Compound, Symmetry, Method, Result
AlLiNbOs, "F-43m, #216", DFT-r2SCAN, ε2 at 3 eV excluding the intraband (Drude) term 13; ε2 at 5 eV excluding the intraband (Drude) term 13
InSb2Sn, "R-3m, #166", r²SCAN+rVV10, ε2 at 3 eV excluding the intraband (Drude) term 8.6; ε2 at 5 eV excluding the intraband (Drude) term 4.2
HfMg2Sn, "P4/mmm, #123", DFT-r2SCAN, ε2 at 3 eV excluding the intraband (Drude) term 14; ε2 at 5 eV excluding the intraband (Drude) term 9.4
LaMg2Pd, Cmcm, DFT-r2SCAN, ε2 at 0.5 eV excluding the intraband (Drude) term 61; ε2 at 0.75 eV excluding the intraband (Drude) term 44; ε2 at 1 eV excluding the intraband (Drude) term 32; ε2 at 1.25 eV excluding the intraband (Drude) term 27; ε2 at 1.5 eV excluding the intraband (Drude) term 26; ε2 at 2 eV excluding the intraband (Drude) term 20